{"compound": "Zr2Pt2GaBi", "space_group": "I-42d", "method": "GGA-PBEsol", "elastic constant C13 [GPa]": 105.9, "elastic constant C33 [GPa]": 201.6, "elastic constant C44 [GPa]": 65.49, "Poisson's ratio (Hill average)": 0.317, "longitudinal speed of sound in a polycrystal [km/s]": 4.372, "transverse speed of sound in a polycrystal [km/s]": 2.264}